[r2SCAN+rVV10] BaCuGa (P1̄, triclinic): abs(CQ) for Cu = 18.4 MHz, highest Cu NQR frequency = 10.3 MHz, gallium electric field gradient (Vzz) = 4.09 ×10²¹ V/m², (Vxx − Vyy)/Vzz at the Ga site = 0.71, abs(CQ) for Ga = 16.9 MHz, highest Ga NQR frequency = 9.16 MHz
[r2SCAN meta-GGA] Y₃RhGa₃Ge₂ (P6̄2m, hexagonal): abs(CQ) for Ga = 40.9 MHz, highest Ga NQR frequency = 20.6 MHz, germanium electric field gradient (Vzz) = -11.5 ×10²¹ V/m², (Vxx − Vyy)/Vzz at the Ge site = 0.00, abs(CQ) for Ge = 54.4 MHz, highest Ge NQR frequency = 9.06 MHz
[r2SCAN meta-GGA] ZrNb₂Al (P4/mmm, tetragonal): abs(CQ) for Nb = 35.7 MHz, highest Nb NQR frequency = 5.91 MHz, aluminum electric field gradient (Vzz) = -0.37 ×10²¹ V/m², (Vxx − Vyy)/Vzz at the Al site = 0.00, abs(CQ) for Al = 1.33 MHz, highest Al NQR frequency = 0.398 MHz
[r2SCAN meta-GGA] Na₃MnSc₃Se₈ (R3̄m, rhombohedral): abs(CQ) for Mn = 4.55 MHz, highest Mn NQR frequency = 1.37 MHz, scandium electric field gradient (Vzz) = 0.79 ×10²¹ V/m², (Vxx − Vyy)/Vzz at the Sc site = 0.07, abs(CQ) for Sc = 4.22 MHz, highest Sc NQR frequency = 0.905 MHz
[r2SCAN+rVV10] CsGa₂PaBr₈ (P1̄, triclinic): abs(CQ) for Ga = 34.8 MHz, highest Ga NQR frequency = 18.8 MHz, protactinium electric field gradient (Vzz) = -12.4 ×10²¹ V/m², (Vxx − Vyy)/Vzz at the Pa site = 0.51
[r2SCAN+rVV10] C₁₄H₁₀F₂N₂O₂ (P2₁/c, monoclinic): abs(CQ) for N = 4.57 MHz, highest N NQR frequency = 4.46 MHz, fluorine electric field gradient (Vzz) = 27.4 ×10²¹ V/m², (Vxx − Vyy)/Vzz at the F site = 0.17
[r2SCAN meta-GGA] MgGa₂Al (Pnma, orthorhombic): abs(CQ) for Al = 4.86 MHz, highest Al NQR frequency = 1.29 MHz
[r2SCAN meta-GGA] SrNiIrAs₂ (I4̄m2, tetragonal): abs(CQ) for Ni = 11.3 MHz, highest Ni NQR frequency = 5.66 MHz, (Vxx − Vyy)/Vzz at the As site = 0.98, abs(CQ) for As = 7.25 MHz, highest As NQR frequency = 4.17 MHz
[r2SCAN meta-GGA] Zn4MnSe4S (Imm2): abs(CQ) for S = 4.48 MHz, highest S NQR frequency = 2.33 MHz
[r2SCAN+rVV10] Rb₂BeSiTe₄ (Fddd, orthorhombic): abs(CQ) for Be = 0.078 MHz, highest Be NQR frequency = 0.039 MHz, silicon electric field gradient (Vzz) = -0.43 ×10²¹ V/m², (Vxx − Vyy)/Vzz at the Si site = 0.55, tellurium electric field gradient (Vzz) = 42.6 ×10²¹ V/m², (Vxx − Vyy)/Vzz at the Te site = 0.49
[r2SCAN+rVV10] SrCaIrSi (R3m, rhombohedral): abs(CQ) for Ca = 0.195 MHz, highest Ca NQR frequency = 0.042 MHz, silicon electric field gradient (Vzz) = 5.05 ×10²¹ V/m², (Vxx − Vyy)/Vzz at the Si site = 0.00
[r2SCAN meta-GGA] CaZnO2 (Pna21): abs(CQ) for Zn = 6.25 MHz, highest Zn NQR frequency = 1.76 MHz